## Ca3Sb4 (Fdd2), 121Sb Mössbauer spectrum
r2SCAN+rVV10 results
mean isomer shift against InSb: -0.48 mm/s

## Mn3La4Sb8 (I-42m, #121), 121Sb Mössbauer parameters
r2SCAN+rVV10 results
mean isomer shift against InSb: 0.22 mm/s

## Sc3Sb2 (Pnma, #62), 121Sb Mössbauer parameters
r²SCAN results
mean isomer shift against InSb: 1.67 mm/s

## La9CSb5O4 (P4/n, #85), 121Sb Mössbauer parameters
r2SCAN+rVV10 results
mean isomer shift against InSb: 1.19 mm/s

## PdNi3La2Sb4 (P-4m2, #115), 121Sb Mössbauer parameters
r²SCAN results
mean isomer shift against InSb: 1.14 mm/s

## VSb4O12 (P1, #1), 121Sb Mössbauer parameters
r²SCAN results
mean isomer shift against InSb: 8.06 mm/s

## AuPtBaSb2 (P21/m, #11), 121Sb Mössbauer parameters
r2SCAN+rVV10 results
mean isomer shift against InSb: 0.03 mm/s

## SnSb11 (P3m1), 121Sb Mössbauer spectrum
r2SCAN+rVV10 results
mean isomer shift against InSb: -2.49 mm/s

## Sr2PdCu4Sb3 (P-4m2), 121Sb Mössbauer spectrum
r²SCAN results
mean isomer shift against InSb: 1.52 mm/s

## Li2La3AmSb2O12 (P1), 121Sb Mössbauer spectrum
r²SCAN results
mean isomer shift against InSb: 8.07 mm/s